First-principles data

formula & symmetry & method & band gap pressure coefficient [meV/GPa] & theoretical derivative of the band gap with respect to ln V [eV] & theoretical dE_g^dir/d ln V [eV] & fractional change in magnetic moment per fractional change in volume & B [GPa] \\
\hline
YbBi2O4I & P4/mmm & DFT (r2SCAN) & 133 & -8.92 & -8.99 & -0.06 & 67.3 \\